Simulation summary

At the rigid-ion Morse (force field) level, Mg2 O3 Zn1 in I4/mmm, no. 139 (uniaxial [001] strain of +1.6%) shows a strain energy per atom of 1.690 meV per atom and a uniaxial stress (+ tensile, − compressive) of 3.494 GPa.